r2SCAN meta-GGA predicts that CuAg8 (C2/m, #12) has a real permittivity ε′ at 633 nm of -16 and an imaginary part of the dielectric constant at a wavelength of 633 nm of 1.3.